Simulation summary

Task: estimate the DFT-r2SCAN result for tetragonal MoFe2Ni (No. 119).
Answer: stiffness coefficient c11 239 GPa, stiffness coefficient c12 181 GPa, stiffness coefficient c13 170 GPa, stiffness coefficient c33 293 GPa, stiffness coefficient c44 103 GPa and stiffness coefficient c66 152 GPa

Task: estimate the DFT-r2SCAN result for tetragonal LiBiPd2O4 (No. 129) (for T = 300 K).
Answer: median free path ℓ of the phonons that carry heat 110 nm, κ-weighted median phonon speed 1.8 km s⁻¹ and median lifetime of the phonons responsible for heat conduction 49 ps

Task: estimate the DFT-r2SCAN result for the (111) L21 Ni2NbSn surface (outermost layer half a plane of Sn, subsurface Ni).
Answer: surface formation energy 1.48 J m-2

Q: What does r2SCAN+rVV10 give for P63/mmc Ti(0001) on P21 Te2O5(001)?
A: The shortest interatomic distance across the interface is 1.77 angstrom and the dipole-induced potential shift at the interface is -0.536 eV.

Task: estimate the r2SCAN with HSE06 band edges result for O vacancy in ErBi2O4Cl (P4/mmm) (in the growth that favours it most) (remark: further charges may be stable).
Answer: midgap formation energy -0.69 eV

Q: What does r2SCAN+D3(BJ) give for Rh substituting for Ta (site 1 of 2) in 6R-TaSe2 (R3m) (1 in 8)?
A: The substitutional energy is 1.04 eV.

Q: What does DFT-r2SCAN give for Ba3Ga3NbSi2O14 (P321)?
A: The average electron effective mass is 1.50 m_0.

Task: estimate the DFT-r2SCAN result for the (101) beta-CdP2 surface.
Answer: surface formation energy 0.72 J m-2

Q: What does DFT-r2SCAN give for monoclinic Tl3Cu3V2S8 (No. 5)?
A: The m_e* along b is 3.9 m_0, the m_e* (12° from c*) is 6.6 m_0 and the electron effective mass at 12° from the a axis is 9.5 m_0.

Q: What does DFT-r2SCAN give for monoclinic Mn2Ga2Ge (No. 12)?
A: The stiffness coefficient c46 is -7.8 GPa.

Task: estimate the r2SCAN+SOC result for p-type transport in tetragonal Zr2TiPd4Sb4 (No. 121) (remark: The undoped crystal's own electrons and holes change the coefficient by 10 μV/K or more up to 10¹⁸ per cm³ at 600 K and up to 10¹⁹ at 900 K, and the second set's often at heavier doping and lower temperature too. Those values hang on the gap, and on giving electrons and holes the same relaxation time. HSE06 gives these bands a gap of 0.79 eV).
Answer: Seebeck coefficient (1e+18 cm⁻³ doping, 900 K) 88 μV K⁻¹, Seebeck coefficient (1e+19 cm⁻³ doping, 900 K) 335 μV K⁻¹, Seebeck coefficient (1e+20 cm⁻³ doping, 900 K) 309 μV K⁻¹ and Seebeck coefficient (1e+21 cm⁻³ doping, 900 K) 147 μV K⁻¹

Q: What does DFT-r2SCAN give for cubic Sr2MgTaO6 (No. 225)?
A: The bare Drude plasma energy is 2.01 eV, the lowest plasmon energy is 1.30 eV, the transparency window width above the plasmon energy is 4.04 eV, the fraction of incident sunlight absorbed by an opaque specimen is 79 %, the visible light transmittance of a 10 nm film is 98 % and the avg. Im ε_inter for λ from 800 to 2500 nm is 1.9.

Task: estimate the DFT-HSE06 result for a Be–C defect pair (Be_{B}–C_{N}) in h-BN (No. 194) (remark: another spin is within 0.1 eV).
Answer: total magnetic moment in charge state 0 2 μB

Q: What does revTPSS give for tetragonal ordered AlP0.4As0.2Sb0.4 (No. 119)?
A: The formation enthalpy is -0.31 eV per atom.

Q: What does DFT-HSE06 give for a tetragonal ZnGeAs2 (100)/cubic CuBr (100) heterostructure, lattice match 2 (remark: not checked against measurements)?
A: The valence band step from CuBr to ZnGeAs2 is -0.16 eV and the conduction band step from CuBr to ZnGeAs2 is -1.29 eV.

Q: What does HSE06+SOC give for n-type carriers in tetragonal BaMoO4?
A: The Seebeck coefficient (1e+18 cm⁻³ doping, 300 K) is -693 μV K⁻¹, the Seebeck coefficient (1e+19 cm⁻³ doping, 300 K) is -495 μV K⁻¹, the Seebeck coefficient (1e+20 cm⁻³ doping, 300 K) is -302 μV K⁻¹ and the Seebeck coefficient (1e+21 cm⁻³ doping, 300 K) is -138 μV K⁻¹.

Task: estimate the r2SCAN, Reuss's bound at 300 K result for orthorhombic Zr4InC2 (No. 63).
Answer: Reuss bulk modulus K_R at 300 K (r2SCAN) 145.6 GPa

Task: estimate the DFT-r2SCAN result for orthorhombic Nb12WAl3 (No. 47).
Answer: electric field gradient V_zz at W -3.17 ×10²¹ V/m² and tungsten electric field gradient (EFG) asymmetry parameter 0.87

Task: estimate the r2SCAN+rVV10 result for the (010) triclinic Ba2P2S6 surface (No. 2).
Answer: surface ionisation energy 5.69 eV

Task: estimate the r2SCAN+rVV10 result for P-3m1 TiTe2(0001) on I41md TaP(001), fit 3.
Answer: shortest interatomic distance across the interface 2.72 angstrom and ΔΦ (TiTe2 relative to TaP) 0.517 eV

Task: estimate the r2SCAN+rVV10 result for monoclinic Cm2SeCl4 (No. 15).
Answer: minimum Cm–Cl interatomic distance 2.76 angstrom and minimum Cm–Se interatomic distance 2.88 angstrom

Q: What does HSE06+D3 give for monoclinic AsSI (No. 11) (in the AsSBr lattice) (remark: without LO-TO splitting)?
A: The ω_max(Γ) is 360 cm^-1.

Q: What does DFT-r2SCAN give for monoclinic Cs2NaVO4 (No. 11) (for T = 300 K)?
A: The 50% thermal conductivity accumulation frequency at 100 nm grain size is 35 cm^-1 and the 90% thermal conductivity accumulation frequency at 100 nm grain size is 150 cm^-1.

Task: estimate the DFT-r2SCAN result for the (210) B1 RbF surface (outermost layer RbF, subsurface RbF).
Answer: Rb surface-atom displacement along the outward normal, referenced to the slab center -0.04 angstrom and F surface-atom displacement along the outward normal, referenced to the slab center -0.11 angstrom

Task: estimate the DFT-r2SCAN result for orthorhombic Sr2Pd (No. 62).
Answer: resistivity × MFP, worst axis 51.1 ×10⁻¹⁶ Ω m²

Q: What does r2SCAN+SOC give for orthorhombic Ni5CuZn2 (No. 55)?
A: The spin magnetization is 0.28 T.

Q: What does MACE-MPA-0 (machine-learned potential) give for RuAl2 (Fm-3m) (on the lattice of PtAl2)?
A: The VRH shear modulus G is 31.89 GPa, the VRH Young's modulus is 87.07 GPa, the elastic stiffness coefficient c11 is 134.5 GPa, the elastic stiffness coefficient c12 is 93.99 GPa, the elastic stiffness coefficient c44 is 43.21 GPa and the ν (Hill average) is 0.365.

Q: What does DFT-PBEsol give for InAl2NAs2 (I-4m2) (+1% biaxial strain in the (001) plane)?
A: The strain energy E_s is 1.463 meV per atom and the mean in-plane stress σ_∥ (positive = tensile) is 1.267 GPa.

Q: What does r2SCAN+rVV10 give for orthorhombic FrInSe (No. 63)?
A: The calculated VBM–CBM gap is 0.00 eV.

Q: What does DFT-r2SCAN give for hexagonal VS (No. 187)?
A: The stiffness coefficient c11 is 270 GPa, the stiffness coefficient c12 is 56.7 GPa, the stiffness coefficient c13 is 46.0 GPa, the stiffness coefficient c33 is 371 GPa and the stiffness coefficient c44 is 126 GPa.

Q: What does DFT-r2SCAN give for SmPdHg (P-62m)?
A: The B_0 is 93 GPa.

Task: estimate the DFT-HSE06 result for orthorhombic CaB2C6 (No. 42).
Answer: calculated VBM–CBM gap 1.04 eV